First-principles data

Mo3C2 (space group R-3c), interstitial F atom / GGA-PBEsol / binding energy of an extra fluorine atom to the host lattice: 0.43 eV / lattice volume expansion due to a single fluorine interstitial: 5.7 Å³ / change in total cell magnetisation on addition of one fluorine atom: 0.00 μ_B